First-principles data

Within r²SCAN+rVV10, DyMgSn [I4/mmm] is found to have a density of 6.75 g/cm^3, a decomposition energy (negative if stable) of -61 meV per atom and a N(E_F) of 0.33 per eV per atom.
Within r²SCAN, Sc3MgAl12 [P4/mmm, no. 123] is found to have an unscreened plasma frequency of 5.28 eV, a Fermi-surface rms average of v_F of 7.45 ×10⁵ m/s, a bulk resistivity × electron mean free path of 14.3 ×10⁻¹⁶ Ω m², a smallest intraband plasma frequency of 4.54 eV, an ω_p,max of 5.61 eV and a best-axis ρλ of 12.9 ×10⁻¹⁶ Ω m².
V2Ru5Si [Pbam, no. 55] was studied in r²SCAN, where its resistivity × MFP, worst axis equals 28.9 ×10⁻¹⁶ Ω m².
Mg2Cd5HgTe8 [Cm, no. 8] was studied in BLYP, where its calculated largest E_g near the Fermi energy equals 0.804 eV and its calculated ε(lowest unoccupied) − ε(highest occupied) equals 0.804 eV.
Within r²SCAN, La2Au4ZnBi [P-3m1, no. 164] is found to have a N(E_F) of 0.37 per eV per atom.
Within HSE, Sb2XeF14 [P-1, no. 2] is found to have a calculated band gap E_g of 4.5 eV.
Within r²SCAN, Sc2GaSi [P21/m, no. 11] is found to have a current spin polarisation (positive for majority spin) of 0.00 %, an ω_p,min over all directions of 2.10 eV, a max. eigenvalue of the ω_p tensor of 5.06 eV, a product of bulk resistivity and electron mean free path of 15.5 10⁻¹⁶ Ω m², a resistivity × electron MFP, best axis of 7.8 10⁻¹⁶ Ω m² and a ρ_0λ along the worst transport axis of 44.2 10⁻¹⁶ Ω m².
Within r²SCAN, CuScSnS3 [P21/m] is found to have an abs(C_Q) for Sc of 5.74 MHz, a highest zero-field quadrupole resonance frequency of the Sc nuclei of 1.10 MHz, a Sn-site V_zz of -4.87 ×10²¹ V/m² and an EFG asymmetry (Sn) of 0.91.
Within r²SCAN+rVV10, an yttrium antimonide (100)/Bi2Se3O10(110) junction is found to have a shortest interatomic distance across the interface of 2.22 Å and an interface dipole Δ of 0.470 eV.
Within r²SCAN, gamma-Na2BeF4 is found to have an electron mass parallel to the a-axis of 0.64 m_0, an electron effective mass along [010] of 0.64 m_0 and an electron effective mass along c of 0.65 m_0.
Within GGA-PBEsol, a neutral O monovacancy (V_O) (site 2 of 5) in BaUSi2O8 [Cmcm, no. 63] (simulation box of 24 atoms) is found to have an average outward movement of the atoms coordinating the defect site of 0.084 Å and a maximum displacement of a host atom from its unrelaxed position of 0.242 Å.
Within r²SCAN, VWSi2C4 [P3m1, no. 156] is found to have a min. optical phonon freq. at Γ (imag. as negative) of 96.11 cm⁻¹.
CaZn [Pnma, no. 62] was studied in r²SCAN, where its Ca-site V_zz equals 1.68 ×10²¹ V/m², its EFG asymmetry (Ca) equals 0.86, its abs(C_Q) for Ca equals 1.65 MHz, its highest zero-field quadrupole resonance frequency of the Ca nuclei equals 0.327 MHz, its Zn-site V_zz equals -3.76 ×10²¹ V/m² and its EFG asymmetry (Zn) equals 0.53.
AlRuIrO6 [P-31c, no. 163] was studied in r²SCAN, where its mean atoms-in-molecules (AIM) charge on Al equals 2.59 e, its mean atoms-in-molecules (AIM) charge on Ru equals 2.04 e, its mean atoms-in-molecules (AIM) charge on Ir equals 1.89 e and its mean atoms-in-molecules (AIM) charge on O equals -1.09 e.
Conduction electrons in Sr6ZrO8 [Fm-3m, no. 225] was studied in HSE06 + SOC, where its largest ratio of power factor to scattering time at 300 K equals 11 ×10¹⁰ W/(m K² s), its largest ratio of power factor to scattering time at 600 K equals 36 ×10¹⁰ W/(m K² s) and its largest ratio of power factor to scattering time at 900 K equals 65 ×10¹⁰ W/(m K² s).
KNO3 [R-3c, no. 167] was studied in r²SCAN+rVV10, where its modulus of rigidity equals 5 GPa and its modulus of elasticity in tension equals 14 GPa. In the lab, KNO3 (Pnma) shows a shear modulus of 7.17 GPa and a Young's modulus of 18.9 GPa.